Calculated properties

At the r²SCAN+U and HSE06 level, monoclinic MnScF5 (space group C2/c) shows a vibrational frequency with the highest IR intensity of 512 1/cm, an integrated intensity of the strongest infrared absorption band of 792 km/mol, a sum of IR intensities of 2685 km/mol and a largest ωLO among the polar modes of 688 1/cm.
According to r²SCAN+rVV10 and r²SCAN, monoclinic Ag2Ga2Te3S (space group C2) has a vibrational frequency with the highest IR intensity of 321 1/cm, an integrated intensity of the strongest infrared absorption band of 542 km/mol, a sum of IR intensities of 1531 km/mol and a largest ωLO among the polar modes of 343 1/cm.
At the r2SCAN level, trigonal Zn4V2O9 (space group P-3c1) shows a vibrational frequency with the highest IR intensity of 583 1/cm, an integrated intensity of the strongest infrared absorption band of 6402 km/mol, a sum of IR intensities of 17223 km/mol and a largest ωLO among the polar modes of 776 1/cm.
At the r2SCAN level, cubic Sr2FeH6 (space group Fm-3m) shows a vibrational frequency with the highest IR intensity of 1509 1/cm, an integrated intensity of the strongest infrared absorption band of 4157 km/mol, a sum of IR intensities of 5768 km/mol and a largest ωLO among the polar modes of 1567 1/cm.
At the r²SCAN+U and HSE06 level, MgMnGe2O6 (space group C2/c) shows a vibrational frequency with the highest IR intensity of 739 1/cm, an integrated intensity of the strongest infrared absorption band of 995 km/mol, a sum of IR intensities of 5946 km/mol and a largest ωLO among the polar modes of 894 1/cm.
According to r²SCAN+rVV10 and r²SCAN, PtSn3S8 (space group R-3m) has a vibrational frequency with the highest IR intensity of 237 1/cm, an integrated intensity of the strongest infrared absorption band of 2025 km/mol, a sum of IR intensities of 3442 km/mol and a largest ωLO among the polar modes of 343 1/cm.
According to r²SCAN and HSE06, rhombohedral BaIrF6 (barium hexafluoroiridate(IV)) (space group R-3) has a vibrational frequency with the highest IR intensity of 541 1/cm, an integrated intensity of the strongest infrared absorption band of 887 km/mol, a sum of IR intensities of 1772 km/mol and a largest ωLO among the polar modes of 615 1/cm.
At the r²SCAN+U and HSE06 level, 8H-barium manganite shows a vibrational frequency with the highest IR intensity of 355 1/cm, an integrated intensity of the strongest infrared absorption band of 1542 km/mol, a sum of IR intensities of 4949 km/mol and a largest ωLO among the polar modes of 729 1/cm.
According to r²SCAN+rVV10 and r²SCAN, orthorhombic SrLaAuTeSe2 (space group Cmcm) has a vibrational frequency with the highest IR intensity of 131 1/cm, an integrated intensity of the strongest infrared absorption band of 403 km/mol, a sum of IR intensities of 1192 km/mol and a largest ωLO among the polar modes of 189 1/cm.
According to r²SCAN+rVV10 and r²SCAN, rhombohedral Sc2Te3 (scandium(III) telluride) (space group R-3) has a vibrational frequency with the highest IR intensity of 187 1/cm, an integrated intensity of the strongest infrared absorption band of 1105 km/mol, a sum of IR intensities of 2993 km/mol and a largest ωLO among the polar modes of 281 1/cm.
At the r2SCAN level, monoclinic Ba2B2O5 (barium pyroborate) (space group P21/c) shows a vibrational frequency with the highest IR intensity of 1363 1/cm, an integrated intensity of the strongest infrared absorption band of 1999 km/mol, a sum of IR intensities of 6957 km/mol and a largest ωLO among the polar modes of 1471 1/cm.
At the r²SCAN+U+rVV10 and HSE06 level, monoclinic CrCl3 (chromium trichloride) (space group C2/m) shows a vibrational frequency with the highest IR intensity of 315 1/cm, an integrated intensity of the strongest infrared absorption band of 277 km/mol, a sum of IR intensities of 664 km/mol and a largest ωLO among the polar modes of 395 1/cm.